DFT results

We ran DFT-PBEsol on Nb3TiCN3 (Pm-3m) and found that its conventional cell volume (8 atoms) is 83.04 Å³.
We ran PET-OMat-S (machine-learned potential) on Ba6Au3Sb2As (C2/c) and found that its unit cell volume is 1679 Å³, its number of atoms in the cell is 48 and its volume per atom is 34.98 Å³.
When Ag3Ga2AlSeS5 (P1) is calculated with DFT-r2SCAN, the unit cell volume (24 atoms) is 525.6 Å³.
We ran DFT-PBEsol on Ta3VNi2 intermetallic (Fmm2) and found that its conventional cell volume (Z = 4) is 349.6 Å³.
When otavite (CdCO3) (R-3c) is calculated with DFT (LDA), the cell volume V (hexagonal axes) is 327.3 Å³ and the number of atoms in the cell is 30.
When the strontium indium tantalum oxide Sr2InTaO6 (P4/mmm) is calculated with DFT-PBEsol, the volume of the unit cell is 136.9 Å³ and the number of atoms in the cell is 10.
When K4OI2 (I4/mmm) is calculated with DFT-PBE, the unit-cell volume (14 atoms) is 509.4 Å³ and the volume per atom is 36.39 Å³.
We ran DFT-HSE06 on MnFe2Ni2Ir7 (Cmm2) (remark: doubtful) and found that its conventional cell volume (Z = 4) is 652.0 Å³.
When the yttrium bismuth oxide Y2BiO2 (Fmmm) is calculated with DFT-r2SCAN, the volume of the unit cell is 403.6 Å³ and the number of atoms in the cell is 20.
We ran DFT-r2SCAN on the copper hafnium fluoride CuHfF2 (P2/c) and found that its volume of the unit cell (72 atoms) is 933.8 Å³.
When DyTl intermetallic (Pm-3m) is calculated with MACE-MPA-0 (machine-learned potential), the unit cell volume (2 atoms) is 55.18 Å³.
When Ca2AsN3 (Cmc21) is calculated with DFT-HSE06, the volume of the conventional unit cell is 362.0 Å³ and the number of atoms in the cell is 24.
We ran DFT-HSE06 on PbSc2SnO6 (R3) and found that its unit-cell volume (hexagonal axes) is 390.3 Å³ and its number of atoms in the cell is 30.
When ABW-type FeCsSiO4 is calculated with DFT-r2SCAN, the cell volume is 485.2 Å³, the number of atoms in the cell is 28 and the volume per atom is 17.33 Å³.
When ordered Mg1.5Zn0.5SiO4 (R-3m) is calculated with SevenNet-l3i5 (machine-learned potential), the volume of the unit cell (hexagonal axes, 42 atoms) is 410.7 Å³.
When hexagonal-diamond Ge (P63/mmc) is calculated with rSCAN, the volume of the unit cell (4 atoms) is 91.36 Å³.
When the calcium thallium aluminum nitride CaTlAlN2 (Cm) is calculated with DFT-PBEsol, the unit-cell volume (Z = 2) is 144.1 Å³.
When In2SnS5 (P1) is calculated with optPBE-vdW, the cell volume is 238.9 Å³ and the number of formula units Z is 1.
We ran SevenNet-0 (machine-learned potential) on Sc2InSe (R-3m) (remark: doubtful: it relaxed to a cell whose proportions differ from the given one's by over 8%) and found that its cell volume (hexagonal axes) is 270.1 Å³ and its number of formula units Z is 3.
We ran PBEsol+D3(BJ) on the potassium tin arsenide KSnAs (P63mc) and found that its cell volume (6 atoms) is 175.0 Å³ and its volume per atom is 29.16 Å³.
We ran DFT-PBEsol on Ba3Na3AsSb2 (P-62m) and found that its unit cell volume is 295.3 Å³ and its number of atoms in the cell is 9.
We ran PBE+D3(BJ) on ReSTe (R3m) and found that its unit cell volume (hexagonal axes, Z = 3) is 178.5 Å³.
When the platinum gallium tin antimonide Pt8Ga7Sn8Sb (F-43m) is calculated with DFT-r2SCAN, the cell volume V (Z = 4) is 1951 Å³.
When the copper tin oxide CuSn2O3 (P21/c) is calculated with r2SCAN+rVV10, the unit cell volume is 982.1 Å³, the number of atoms in the cell is 72 and the volume per atom is 13.64 Å³.
When 33R-silicon carbide is calculated with DFT-PBEsol, the unit cell volume (hexagonal axes) is 683.2 Å³ and the number of atoms in the cell is 66.
We ran DFT-r2SCAN on Sr3Sc2Se6O18 (R-3c) and found that its unit cell volume (hexagonal axes) is 2775 Å³ and its number of atoms in the cell is 174.
We ran Stillinger-Weber (force field) on Cd2Zn3Se2Te3 (Cm) and found that its cell volume is 560.7 Å³, its number of formula units Z is 2 and its volume per atom is 28.03 Å³.
We ran DFT-r2SCAN on Mn2Fe2Ni (I4mm) and found that its unit cell volume (Z = 2) is 129.9 Å³.
When the calcium palladium oxide CaPdO2 (P4/mmm) is calculated with r2SCAN+rVV10, the volume of the conventional unit cell (4 atoms) is 50.00 Å³.
We ran MACE-MPA-0 (machine-learned potential) on the potassium niobium ruthenium oxide K2NbRuO6 (Fm-3m) and found that its unit cell volume (40 atoms) is 511.7 Å³.
We ran DFT-r2SCAN on Sn2Cu2Ir3Hf3Sc2Sb3 (P3m1) and found that its unit cell volume is 303.8 Å³, its number of formula units Z is 1 and its volume per atom is 20.25 Å³.
We ran PET-OMat-S (machine-learned potential) on In6NP3Sb2 (P3m1) and found that its cell volume (Z = 1) is 332.0 Å³.